Simulation summary

r2SCAN meta-GGA run on Ti3Ni2Rh (space group P2/m, monoclinic) finished: ΔE_hull = 44 meV per atom, cohesive energy Ec = 5.31 eV/atom, total DOS at the Fermi energy = 0.85 per eV per atom, bare linear specific-heat coefficient γb = 11.94 mJ/(mol K²), calculated density = 7.29 g/cm3
r2SCAN meta-GGA run on disilver selenide (Ag2Se) (space group P212121, orthorhombic) finished: ΔE_hull = 0.0 meV per atom, cohesive energy Ec = 2.89 eV/atom, total DOS at the Fermi energy = 0.017 per eV per atom, bare linear specific-heat coefficient γb = 0.12 mJ/(mol K²), calculated density = 8.11 g/cm3; vs expt.: cohesive energy = 2.91 eV per atom (heats of formation), density = 8.2 g/cm³ (orthorhombic)
r²SCAN+rVV10 run on amorphous Si41Se59 (remark: a learned potential made the glass) finished: lattice vibrational entropy at 300 K = 3.91 k_B per atom, zero-point energy (ZPE) = 42.1 meV per atom
PBEsol+DMFT run on L21-TiNi2Al finished: electronic specific-heat coefficient γ = 10.036 mJ/(mol K²); vs expt.: Sommerfeld coefficient = 13.368 mJ/(mol K²) (Heusler)
r²SCAN+rVV10 run on non-crystalline 65B2O3·35Na2O (remark: a learned potential made the glass) finished: lattice vibrational entropy at 300 K = 1.92 k_B per atom, zero-point energy (ZPE) = 110 meV per atom
r2SCAN meta-GGA run on Mg5Pd10Si16 (space group F-43m, cubic) finished: entropy of lattice vibrations at 50 K = 53 J/(mol K), entropy of lattice vibrations at 100 K = 226 J/(mol K), entropy of lattice vibrations at 200 K = 570 J/(mol K), entropy of lattice vibrations at 298 K = 831 J/(mol K), entropy of lattice vibrations at 600 K = 1339 J/(mol K), entropy of lattice vibrations at 1000 K = 1724 J/(mol K)
r2SCAN meta-GGA run on LiFe6Ge5 (space group R-3m, rhombohedral) finished: ΔE_hull = 0.0 meV per atom, cohesive energy Ec = 4.18 eV/atom, total DOS at the Fermi energy = 0.41 per eV per atom, bare linear specific-heat coefficient γb = 11.5 mJ/(mol K²), calculated density = 7.28 g/cm3; vs expt.: LiFe6Ge5 (monoclinic, C2/m): density = 7.16 g/cm³ (directly measured, not X-ray density)
r2SCAN meta-GGA run on Sc3Zr4Ti (space group Pmm2) finished: ΔE_hull = 70 meV per atom, cohesive energy Ec = 4.88 eV/atom, total DOS at the Fermi energy = 1.08 per eV per atom, bare linear specific-heat coefficient γb = 20.32 mJ/(mol K²), calculated density = 4.99 g/cm3